- Hf3Pd4As4 (Pm), holes: r²SCAN+SOC (remark: The undoped crystal's own electrons and holes change the coefficient by 10 μV/K or more up to 10²⁰ per cm³ at 300 K, up to 10²⁰ at 600 K and up to 10²¹ at 900 K, and the second set's often at heavier doping and lower temperature too. Those values, of which some even have their sign reversed, hang on the overlap, and on giving electrons and holes the same relaxation time. r2SCAN can close a real gap. HSE06 gives these bands no gap) Seebeck coefficient at 900 K (doping 1e+18 per cm³) 8 μV/K, Seebeck coefficient at 900 K (doping 1e+19 per cm³) 9 μV/K, Seebeck coefficient at 900 K (doping 1e+20 per cm³) 17 μV/K, Seebeck coefficient at 900 K (doping 1e+21 per cm³) 51 μV/K
- MgAlO(PO$_{4}$) (P2$_{1}$/c), p-type carriers: HSE06+SOC (remark: The holes are so heavy that they may hop rather than move in bands, which the calculation assumes) Seebeck coefficient at 900 K (doping 1e+18 per cm³) 830 μV/K, Seebeck coefficient at 900 K (doping 1e+19 per cm³) 632 μV/K, Seebeck coefficient at 900 K (doping 1e+20 per cm³) 433 μV/K, Seebeck coefficient at 900 K (doping 1e+21 per cm³) 236 μV/K